Simulation summary

| crystal | symmetry | system | method | remark | result |
|---|---|---|---|---|---|
| CsCl-type rhodium aluminide | - | single indium impurity atom | DFT (r2SCAN) | it replaces Al | E<sub>sol</sub> at the solubility limit 0.62 eV; change in volume on solute incorporation 7.3 Å³ per solute atom |
| 2H AlCu<sub>3</sub> martensite | - | single phosphorus impurity atom | DFT (r2SCAN) | it replaces Al | E<sub>sol</sub> at the solubility limit 1.14 eV; change in volume on solute incorporation -0.7 Å³ per solute atom |
| B2 AlSc | - | single copper impurity atom | DFT (r2SCAN) | it replaces Al | E<sub>sol</sub> at the solubility limit 0.19 eV; change in volume on solute incorporation -2.4 Å³ per solute atom |
| Ti<sub>7</sub>AlN<sub>8</sub> | Fm-3m, #225 | single cobalt impurity atom | DFT (r2SCAN) | it replaces Al | E<sub>sol</sub> at the solubility limit -0.20 eV; change in volume on solute incorporation 1.4 Å³ per solute atom; impurity moment μ<sub>imp</sub> 2.0 μB |
| type-I clathrate Ba<sub>4</sub>Si<sub>23</sub> | - | dilute Si-site B | DFT (r2SCAN) | - | E<sub>sol</sub> at the solubility limit 0.28 eV; change in volume on solute incorporation -14.3 Å³ per solute atom |
| η-Sn<sub>4</sub>Au | Ccce, #68 | single iridium impurity atom | DFT (r2SCAN) | it replaces Au | E<sub>sol</sub> at the solubility limit -0.35 eV; change in volume on solute incorporation -10.6 Å³ per solute atom |
| ThCr2Si2-type Co<sub>2</sub>SrSi<sub>2</sub> | - | single phosphorus impurity atom | DFT (r2SCAN) | it replaces Si | E<sub>sol</sub> at the solubility limit 0.71 eV; change in volume on solute incorporation -2.1 Å³ per solute atom |
| WC-type MoN | P-6m2 | dilute Ru solute | DFT (r2SCAN) | it replaces Mo | E<sub>sol</sub> at the solubility limit 1.64 eV; change in volume on solute incorporation 1.1 Å³ per solute atom |
| Mo15S19 | P63/m | dilute Si solute | DFT (r2SCAN) | it replaces S | E<sub>sol</sub> at the solubility limit 2.17 eV; change in volume on solute incorporation 1.4 Å³ per solute atom |
| Ni<sub>2</sub>SrP<sub>2</sub> | I4/mmm, #139 | single manganese impurity atom | DFT (r2SCAN) | it replaces Ni | E<sub>sol</sub> at the solubility limit 0.29 eV; change in volume on solute incorporation 2.9 Å³ per solute atom; impurity moment μ<sub>imp</sub> 2.8 μB |
| GaRhTh | P-62m, #189 | single copper impurity atom | DFT (r2SCAN) | it replaces Rh | E<sub>sol</sub> at the solubility limit 0.02 eV; change in volume on solute incorporation -1.1 Å³ per solute atom |
| tetragonal diiron boride | I4/mcm, #140 | single gallium impurity atom | DFT (r2SCAN) | it replaces Fe | E<sub>sol</sub> at the solubility limit 0.87 eV; change in volume on solute incorporation 1.9 Å³ per solute atom |